compound	space group	system	theory	result
tetragonal CuAuGa₂Te₄	I4̄	-	r2SCAN+rVV10	ratio of bulk to shear moduli (K/G) 2.38; P-wave velocity VP 3.66 km/s; shear sound velocity 1.90 km/s; mean sound velocity vm 2.12 km/s; ΘD 208 K; lower limit of lattice thermal conductivity 0.45 W/m-K
rhombohedral SrAsH	R3m	(0001) in-plane biaxial strain of +1.5%	r2SCAN+rVV10	conduction-band effective mass 0.38 m0
RbEu2F8	C2/m	-	DFT-r2SCAN	Rb-site Vzz -0.70 ×10²¹ V/m²; ηQ(Rb) 0.47; absolute value of the nuclear quadrupole coupling constant of rubidium 2.25 MHz; highest-frequency Rb NQR line 1.17 MHz
triclinic Sr₂NpO₅(OH)	P1	-	DFT-r2SCAN	average QTAIM atomic volume of Sr 17.4 Å3; average QTAIM atomic volume of Np 13.6 Å3; average QTAIM atomic volume of O 16.2 Å3; average QTAIM atomic volume of H 1.9 Å3